Calculated properties

Calculations on Mg₃Te₂I₂ in #164 with r2SCAN+rVV10 with independent particles and HSE06's gap, at 589 nm yield a refractive-index anisotropy Δn at 589 nm (when below the direct energy gap) of 0.056 and an index of refraction at λ = 589 nm (if hν is below the direct bandgap) of 2.59.
Calculations on Sr₂SbCl in #141 with r2SCAN with independent particles and G0W0's gap, at 589 nm yield a refractive-index anisotropy Δn at 589 nm (when below the direct energy gap) of 0.403 and an index of refraction at λ = 589 nm (if hν is below the direct bandgap) of 2.69.